Crystal, Space group, expt., Theory, Result
Gd2MgPtO6 (gadolinium magnesium platinum oxide), "P2_1/c, No. 14", -, DFT-r2SCAN, maximum integrated spin magnetization within an atomic sphere 6.85 μ_B; total energy of the lowest non-AM ordering minus that of the lowest AM ordering -0.5 meV per magnetic atom
CaMnO3 (calcium manganese oxide), "R-3, No. 148", "CaMnO3 (perovskite, Pnma): ordered moment 2.7 μB (for Mn, 97% of Mn as Mn4+)", r2SCAN+U, maximum integrated spin magnetization within an atomic sphere 2.64 μ_B
ZnScVO4 (zinc scandium vanadium oxide), "C2/m, No. 12", -, r2SCAN+U, maximum integrated spin magnetization within an atomic sphere 1.51 μ_B; total energy of the lowest non-AM ordering minus that of the lowest AM ordering -9.5 meV per magnetic atom
CePdSn intermetallic, "Pnma, No. 62", -, DFT-r2SCAN, maximum integrated spin magnetization within an atomic sphere 0.97 μ_B; total energy of the lowest non-AM ordering minus that of the lowest AM ordering -6.0 meV per magnetic atom
HNaNiO7P2, "P-1, No. 2", -, r2SCAN+U, maximum integrated spin magnetization within an atomic sphere 1.74 μ_B
Ti6Zn7 intermetallic, "R-3m, No. 166", -, DFT-r2SCAN, maximum integrated spin magnetization within an atomic sphere 1.11 μ_B
Zr3Fe, Immm, -, DFT-r2SCAN, maximum integrated spin magnetization within an atomic sphere 1.69 μ_B
TiFeRh6 intermetallic, "P4/mmm, No. 123", -, DFT-r2SCAN, maximum integrated spin magnetization within an atomic sphere 3.39 μ_B
Y3CoSi3 (yttrium cobalt silicide), "C2/m, No. 12", -, DFT-r2SCAN, maximum integrated spin magnetization within an atomic sphere 1.09 μ_B
MnRh3Zn2 intermetallic, "Cmmm, No. 65", -, DFT-r2SCAN, maximum integrated spin magnetization within an atomic sphere 3.69 μ_B
CrNbO4 (chromium niobium oxide), "C2/m, No. 12", -, r2SCAN+U, maximum integrated spin magnetization within an atomic sphere 2.38 μ_B
LaZrAs (lanthanum zirconium arsenide), "I4/mmm, No. 139", -, DFT-r2SCAN, maximum integrated spin magnetization within an atomic sphere 0.22 μ_B
GeMoO6Sc, "P4_2nm, No. 102", -, r2SCAN+U, maximum integrated spin magnetization within an atomic sphere 0.55 μ_B; mean spin splitting ⟨ΔE_s⟩ of the filled bands (topmost 1 eV) 0.015 eV; mean spin-splitting energy over the first 1 eV of the unoccupied bands 0.060 eV; total energy of the lowest non-AM ordering minus that of the lowest AM ordering 0.4 meV per magnetic atom
Rb3Mn2Cl7, I4/mmm, "ordered moment 4.3 μB (Sr3Ti2O7 type, for Mn, along c, precipitated from solution, neutron diffraction)", r2SCAN+U+rVV10, maximum integrated spin magnetization within an atomic sphere 4.44 μ_B
TiCuIn, P63/mmc, -, DFT-r2SCAN, maximum integrated spin magnetization within an atomic sphere 0.73 μ_B; total energy of the lowest non-AM ordering minus that of the lowest AM ordering -29 meV per magnetic atom
FePtP (iron platinum phosphide), "P4/nmm, No. 129", -, DFT-r2SCAN, maximum integrated spin magnetization within an atomic sphere 1.68 μ_B